{"compound": "Y4Au5In", "space_group": "No. 123", "method": "r2SCAN", "hull distance [meV atom⁻¹]": 110, "cohesive energy per atom [eV per atom]": 4.41, "DOS(E_F) [per eV per atom]": 0.55, "unrenormalised electronic heat capacity coefficient [mJ/(mol K²)]": 12.9, "crystallographic density D_x [g/cm^3]": 10.72, "formation energy with SOC [eV per atom]": -0.831}